First-principles data

r2SCAN run on tetragonal S4 Se1 Zn5 (I-4m2) finished: effective longitudinal optical phonon frequency = 40 meV
r2SCAN with HSE06 band edges run on trigonal La1 O6 Pd1 Sb1 (P312), lanthanum-site vacancy, chemical potential limit: equilibrium with host decomposition phases finished: ΔE_f(q = -3) with the Fermi energy at the VBM = 10.45 eV